Computed values

We ran r²SCAN+rVV10 on GeAs2Te4 (R-3m) (ε_biax = +1.2% in the (0001) plane) and found that its total energy per atom referenced to zero strain is 2.377 meV/atom and its average in-plane stress (σ_xx + σ_yy)/2 (tensile > 0) is 1.122 GPa.
We ran rev-vdW-DF2 on Bi5SbS4Te5 (P3m1) (+2% biaxial strain in the (0001) plane) and found that its total energy per atom referenced to zero strain is 5.318 meV/atom and its average in-plane stress (σ_xx + σ_yy)/2 (tensile > 0) is 1.397 GPa.
We ran r²SCAN+D3(BJ) on magnesium aluminum oxide spinel (Fd-3m) (uniaxial [111] strain of -1.2%) and found that its total energy per atom referenced to zero strain is 1.576 meV/atom and its stress along the uniaxial loading direction (positive for tension) is -4.495 GPa.
When Li6YLuAs4 (C2/m) (+3% biaxial strain in the (100) plane) is calculated with DFT-r2SCAN, the total energy per atom referenced to zero strain is 13.90 meV/atom and the average in-plane stress (σ_xx + σ_yy)/2 (tensile > 0) is 4.105 GPa.
When ordered CaS0.5Se0.5 (R-3m) (ε_biax = -0.75% in the (0001) plane) is calculated with rSCAN, the total energy per atom referenced to zero strain is 1.068 meV/atom and the average in-plane stress (σ_xx + σ_yy)/2 (tensile > 0) is -0.846 GPa.
We ran SevenNet-l3i5 (machine-learned potential) on Ba2AgLiTe2F2 (P-4m2) (+2.25% shear strain between [001] and [100]) and found that its total energy per atom referenced to zero strain is 0.745 meV/atom and its τ_shear is 0.420 GPa.
When La2O2Te (I4/mmm) (+2.25% uniaxial strain along [110]) is calculated with DFT-r2SCAN, the total energy per atom referenced to zero strain is 4.266 meV/atom and the stress along the uniaxial loading direction (positive for tension) is 2.789 GPa.
When MgZnS2 (P3m1) (+1.2% biaxial strain in the (0001) plane) is calculated with DFT-r2SCAN, the total energy per atom referenced to zero strain is 2.261 meV/atom and the average in-plane stress (σ_xx + σ_yy)/2 (tensile > 0) is 1.440 GPa.